Simulation summary

DD-RSH-CAM run on In2ZrBr6 (P-3m1) finished: calculated band gap = 3.52 eV
HISS run on TiNiIrSn (I-4m2) (remark: doubtful) finished: calculated band gap = 0.53 eV
hybrid DFT (HSE06) run on EuRuCdH6 (F-43m) finished: calculated least direct gap = 1.77 eV
DFT (r2SCAN) run on Ba3CrPu2O9 (P-3m1) finished: nearest neighbours (Cr–O) = 2.02 Å, nearest neighbours (Pu–O) = 2.15 Å, nearest neighbours (Ba–O) = 2.93 Å
DFT (r2SCAN) run on FeTaO4 (P-421m) finished: calculated band gap = 1.84 eV
r2SCAN+rVV10 with HSE06 band edges run on cubic Ag2O(110)/rhombohedral BaTiO3(11-20) finished: valence offset (film less substrate) = 1.59 eV, conduction offset (film less substrate) = -1.05 eV
DFT (r2SCAN) run on ScAg7 (Fm-3m) finished: colour CIELAB (L*) = 85, colour CIELAB (a*) = 0.00, colour CIELAB (b*) = -6, colour CIELAB (C*) = 6
DFT (PBEsol) run on MoCoGe (Pnma), at 6 GPa finished: density of states within about 0.4 eV of the Fermi level = 0.905 states/eV per atom
DFT (r2SCAN) run on Pt6AlSi2 (P-62m), (20-21) surface finished: work function = 5.09 eV
HSE06 + SOC run on HfGeTe (P4/nmm), holes finished: highest power factor over relaxation time (900 K) = 1.7 ×10¹⁰ W/(m K² s)
r2SCAN+rVV10 with HSE06 band edges run on cubic Fe(110)/tetragonal Ca2ZnN2(001) interface (remark: this method failed a lab check: a barrier's change between two metals on one substrate) finished: electron barrier = 1.25 eV, hole barrier = 0.35 eV
hybrid DFT (HSE06) run on K2ZrBr2Cl4 (C2/m) finished: calculated band gap = 4.50 eV
r2SCAN+rVV10 run on beta-K2Te2, for T = 300 K finished: frequency below which heat is carried (50%) = 29 cm-1, frequency below which heat is carried (90%) = 52 cm-1
r2SCAN shifted to the HSE06 gap run on Sr2PtSnO6 (P21/c) finished: refractive index at 589 nm (along b) = 2.42, refractive index at 589 nm (at 62° from a) = 2.43, refractive index at 589 nm (at 27° from c) = 2.45
r2SCAN+rVV10 run on NaAgGeBr4 (Imma) finished: hole mass (along c) = 1.3 m_e, hole mass (along a) = 1.7 m_e, hole mass (along b) = 2.5 m_e
DFT (r2SCAN) run on CaNiGeSi (Cmcm) finished: mean Bader charge (Ca) = 1.38 e, mean Bader charge (Ni) = -0.80 e, mean Bader charge (Ge) = -0.70 e, mean Bader charge (Si) = 0.12 e
r2SCAN shifted to the HSE06 gap run on Na2PdF5 (C2/m) finished: calculated onset above band gap = 0.04 eV, onset of direct absorption at 10 per μm = 3.02 eV, direct absorption at 589 nm = 0.00 per μm, efficiency of an ideal solar cell 0.5 μm thick by direct absorption = 4.3 %
r2SCAN with HSE06 band edges run on CdBeSe2 (Pna21), N at the Se position (N_Se), at (0.05, 0.6, 0.66) on Wyckoff site 4a, growth optimized to form this defect finished: formation energy with Fermi level in mid gap = 2.13 eV
DFT (r2SCAN) run on ScIrBi (F-43m) finished: interband ε2 (3 eV) = 15, interband ε2 (5 eV) = 12
r2SCAN+rVV10 run on ZrTe3 (P21/m), at 300 K finished: median speed (heat carriers along the worst direction) = 1.1 km/s, median lifetime (heat carriers along the worst direction) = 58 ps
SCAN run on Ir3RhP4S4 (R3) (remark: doubtful: it includes the strain energy of another functional's geometry) finished: formation energy = -0.90 eV per atom
r2SCAN+U run on K2Ni(CO3)2 (R-3m) finished: energy above hull = 24 meV/atom, density = 3.27 g/cm³
DFT (r2SCAN) run on FePd2 (I4/mmm) finished: bulk modulus = 178 GPa
DFT (r2SCAN) run on SrSnSiS4 (P21/m) finished: electron mass (along b) = 0.46 m_e, electron mass (along [101]) = 1.1 m_e, electron mass (at 16° from [10−1]) = 9.3 m_e
DFT (r2SCAN) run on Ce2Ir3Cu (R-3m) finished: electrons per atom (filled shells, Ce 5d) = 2.5, band centre from the Fermi level (filled shells, Ce 5d) = -3.01 eV, electrons per atom (filled shells, Ce 4f) = 1.1, band centre from the Fermi level (filled shells, Ce 4f) = -1.07 eV, electrons per atom (filled shells, Ir 5d) = 7.9, band centre from the Fermi level (filled shells, Ir 5d) = -2.96 eV
r2SCAN+U run on CsNpBr4 (Cmcm) finished: field gradient Vzz (Cs) = 4.72 ×10²¹ V/m², field gradient's asymmetry (Cs) = 0.74, quadrupole coupling size (Cs) = 0.391 MHz, highest NQR line (Cs) = 0.079 MHz
vdW-DF3-opt1 run on Au5In (P2/m), (110) surface, 11.4 Å thick layer (remark: doubtful: the cells may differ in a second way, such as a distortion that only some of them made, so their differences needn't come from the stated change) finished: work function = 4.93 eV
DFT (r2SCAN) run on Mg3RhAu2Ga3 (P-62m) (remark: metallic, and in good metals electrons carry most of the heat) finished: bulk over shear modulus = 2.68, longitudinal sound speed = 4.03 km/s, transverse sound speed = 2.01 km/s, mean sound speed = 2.26 km/s, Debye temperature = 262 K, minimum lattice thermal conductivity = 0.68 W/(m K)
DFT (r2SCAN) run on Cu3SiSe4 (I-42m) finished: colour CIELAB (L*) = 53, colour CIELAB (a*) = -7, colour CIELAB (b*) = -5, colour CIELAB (C*) = 8
DFT (r2SCAN) run on BaMgAlSi2 (I-4m2) finished: elastic constant (C11) = 116 GPa, elastic constant (C12) = 28.5 GPa, elastic constant (C13) = 38.0 GPa, elastic constant (C33) = 61.2 GPa, elastic constant (C44) = 39.2 GPa, elastic constant (C66) = 50.7 GPa
r2SCAN+rVV10 run on YScTe2 (P-3m1) finished: band centre from the Fermi level (filled shells, Te 5p) = -4.44 eV
r2SCAN+rVV10 run on 2H-LaBr2 (P63/mmc) finished: formation energy = -2.06 eV per atom